Formula  Space group  System  Theory  Remark  Result
ordered Cs0.5K0.375Na0.125Br  R-3m  -  r2SCAN+rVV10  -  electron density-of-states effective mass 0.38 m0; Nc at 300 K 5.9e+18 cm⁻³; energy offset of the second conduction band from the first 0.57 eV; effective mass (holes) 3.9 m0; m*_DOS,h 4.4 m0; effective density of states at the valence band edge at 300 K 2.4e+20 cm⁻³
GaLaOTe2  Pca2_1  -  SevenNet-l3i5 (machine-learned potential)  -  bulk modulus K 39 GPa
NaRbTeSe  P3m1  -  DFT (r2SCAN)  -  average electron effective mass 0.22 m0
Pd2La3Ge2  Immm  -  DFT (r2SCAN)  -  bulk modulus K 71 GPa
SnTbGe  Cmcm  -  DFT (r2SCAN)  -  ħω_p (intraband, unscreened) 5.23 eV; smallest principal value of unscreened ħω_p 3.23 eV; lowest bulk plasmon energy 14.82 eV; LSPR quality factor −ε′/ε″ (λ = 633 nm) 0.10; opaque-surface solar absorptance α_sol 41 %; T_lum (film thickness 10 nm) 28 %
Mn3Ge2  R-3m  -  DFT (r2SCAN)  -  bulk modulus K 73 GPa
YIn3 on 6H-SiC(000-1)  -  -  r2SCAN with HSE06 band edges  this method failed its lab check  n-type Schottky barrier 2.59 eV; p-type Schottky barrier 0.32 eV
NaCa2Si3O8(OH)  P-1  H vacancy  r2SCAN with HSE06 band edges  -  trap level Et − Ev (0/+) 0.51 eV; trap depth Ec − Et (0/+) 6.25 eV; trap level Et − Ev (-/0) 1.85 eV; trap depth Ec − Et (-/0) 4.90 eV
CoZr2  I4/mcm  -  DFT (r2SCAN)  without LO-TO splitting  highest-frequency Γ mode without LO–TO splitting 207 cm-1
Li5GaS4  P21/m  -  DFT (r2SCAN)  -  Pugh's ductility index (B/G) 2.15; speed of sound (longitudinal) 5.00 km s⁻¹; transverse sound velocity 2.68 km s⁻¹; Debye-averaged speed of sound 2.99 km s⁻¹; θD 348 K; minimum lattice thermal conductivity 0.88 W/m-K
ordered Hf1.5Ti0.5InC  P3m1  -  DFT (r2SCAN)  -  mass per unit volume 10.23 g/cm^3; ΔE vs. competing phases 16 meV atom⁻¹; cohesion energy 6.27 eV atom⁻¹; N(EF) 0.25 per eV per atom
Li3MnSbO6  C2  121Sb Mössbauer spectrum  DFT (r2SCAN)  -  chemical isomer shift of antimony with respect to InSb 7.64 mm/s; Sb quadrupole coupling constant -2.25 mm/s; Vzz at the Sb nucleus 5.13 ×10²¹ V/m²; (Vxx − Vyy)/Vzz at the Sb site 0.04